Mg4NiRh in P4/mmm
functional: r2SCAN meta-GGA
energy of formation: -0.25 eV per atom

SnPt7 in Fm-3m
functional: HSE12s
density of states within about 0.2 eV of the Fermi level: 0.885 states/eV per atom